First-principles data

Task: estimate the DFT-r2SCAN result for TaPd5Pt6 [Immm].
Answer: minimum Pd–Pt interatomic distance 2.74 Å, minimum Ta–Pt interatomic distance 2.74 Å and smallest palladium–palladium separation d_min 2.75 Å

Q: What does DFT-r2SCAN give for Au₄Ag₃Pt [I4/mmm, tetragonal]?
A: The minimum Ag–Au interatomic distance is 2.86 Å and the minimum Pt–Au interatomic distance is 2.86 Å.

Q: What does r2SCAN+rVV10 give for TiTl₂Br₆ [Fm3̄m, cubic]?
A: The minimum Ti–Br interatomic distance is 2.50 Å and the minimum Tl–Br interatomic distance is 3.61 Å.

Q: What does DFT-r2SCAN give for Zn₇RhLa₂ [P4̄m2, tetragonal]?
A: The smallest zinc–zinc separation d_min is 2.49 Å, the minimum Rh–Zn interatomic distance is 2.52 Å and the minimum La–Rh interatomic distance is 3.26 Å.